DFT results

When Rb4I2BrCl (space group P2/m) is calculated with r²SCAN+rVV10, the energy above the convex hull is 13 meV/atom, the cohesive energy Ec is 3.04 eV/atom, the calculated density is 3.45 g/cm³ and the spin-orbit-corrected formation energy per atom is -1.901 eV/atom.

When NpCe₂Tl₃Se₆ (space group C2/m) is calculated with r²SCAN+rVV10, the energy above the convex hull is 0.0 meV/atom, the cohesive energy Ec is 4.58 eV/atom, the calculated density is 7.23 g/cm³ and the spin-orbit-corrected formation energy per atom is -1.454 eV/atom.

We ran r²SCAN+rVV10 on aluminum oxychloride (space group Pmmn) and found that its energy above the convex hull is 5 meV/atom, its cohesive energy Ec is 5.33 eV/atom and its calculated density is 2.95 g/cm³. When it is measured, the density is 2.6 g/cm³ (powder, X-ray density, X-ray diffraction).

When CeAg₂CsCl₆ (space group R-3) is calculated with r²SCAN+U, the energy above the convex hull is 32 meV/atom and the calculated density is 3.35 g/cm³.